First-principles data

Calculations on LiSrSb (P63/mmc) with r²SCAN+rVV10 yield a total magnetic moment per formula unit of 0.00 μB.
With DFT (PBEsol), we obtain for cubic Rh3Ga (Fm-3m) (remark: another spin order may be lower) a total magnetic moment per formula unit of 1.28 μB.
With PBE+U, we obtain for Bi2Ni4O9 (P21) a total magnetic moment per formula unit of 0.00 μB.
With DFT (r2SCAN), we obtain for Ba3(O2)4 (Pmma) a total magnetic moment per formula unit of 0.00 μB.
With DFT (r2SCAN), we obtain for rhombohedral BeB2C (R-3m) a total magnetic moment per formula unit of 0.00 μB.
Calculations on hexagonal CsHfTe3 (P6_3/mmc) with DFT (r2SCAN) yield a total magnetic moment per formula unit of 0.00 μB.
With DFT (r2SCAN), we obtain for H2O (Cmc21) a total magnetic moment per formula unit of 0.00 μB.
Calculations on triclinic Ag7Cd4InGe4S16 (P1) with r²SCANh yield a total magnetic moment per formula unit of 0.00 μB.
With r²SCAN+U, we obtain for rhombohedral NaLi2UCl6 (R3) a total magnetic moment per formula unit of 3.0 μB.
Calculations on hexagonal Ti6Si2B (P-62m) with DFT (r2SCAN) yield a total magnetic moment per formula unit of 0.00 μB.
Calculations on rhombohedral NaLiMnTa3O8 (R3m) with DFT (PBEsol) (remark: another spin order may be lower) yield a total magnetic moment per formula unit of 2.04 μB.
With DFT (r2SCAN), we obtain for tetragonal NiPt5Fe2 (I4/mmm) (remark: another spin order may be lower) a total magnetic moment per formula unit of 9.90 μB.
With HSEsol, we obtain for monoclinic Hf3Nb2Cr3N8 (Pm) (remark: another spin order may be lower) a total magnetic moment per formula unit of 7.01 μB.
With DFT (r2SCAN), we obtain for tetragonal Fe3Pt (P4/mmm) a total magnetic moment per formula unit of 9.29 μB.
With r²SCAN+U, we obtain for NiMnO2 (Fd-3m) a total magnetic moment per formula unit of 0.00 μB.
With r²SCAN+rVV10, we obtain for TiSnO3 (R3m) a total magnetic moment per formula unit of 0.00 μB.